With r²SCAN, we obtain for Ca8InGa2 (Immm, No. 71) an average Bader charge of Ca of 1.16 e, an average Bader charge of In of -3.09 e and an average Bader charge of Ga of -3.11 e.
Calculations on MgMn3O4 (P-43m, No. 215) with r²SCAN+U yield a largest site-resolved magnetic moment of 4.02 Bohr magnetons, a saturation magnetic polarisation Js of 0.00 T and an energy of the lowest non-ferromagnetic order relative to the ferromagnetic state of -142 meV per magnetic atom.
Calculations on MgSn(SO4)2 (C2/m, No. 12) with r²SCAN yield a tin 5s occupation number per atom of 1.9, a tin 5s band centre (filled states only, valence band top at zero) of -3.31 eV, a tin 5p occupation number per atom of 0.8, a tin 5p band centre (filled states only, valence band top at zero) of -4.68 eV, a sulfur 3p occupation number per atom of 1.2 and a sulfur 3p band centre (filled states only, valence band top at zero) of -6.75 eV.
With r²SCAN+U, we obtain for KCr2OF5 (P4/mmm, No. 123) a theoretical band gap of 2.1 eV.
With GGA-PBEsol, we obtain for YAgCuZn (F-43m, No. 216) a volume per atom of 18 Å^3/atom.
Calculations on Y(0001) on YF3(010) (β-YF3 structure) with r²SCAN+rVV10 yield an interfacial spacing d of 2.00 Å.
Calculations on Cu3Pd3Se8 (R-3m) with r²SCAN yield a Cu-3d N(EF) per eV per Cu atom of 0.46, a Pd-4d N(EF) per eV per Pd atom of 0.44 and a Se-4p N(EF) per eV per Se atom of 0.64.
With r²SCAN, we obtain for Rb3TeF8 (I-42m, No. 121) a fluorine 2p occupation number per atom of 5.6 and a fluorine 2p band centre (filled states only, valence band top at zero) of -3.84 eV.